Computed values

| Compound | Symmetry | Theory | Calculated smallest direct gap [eV] |
|---|---|---|---|
| cadmium hafnate (CdHfO3) | R-3 | HSE06 hybrid DFT | 4.531 |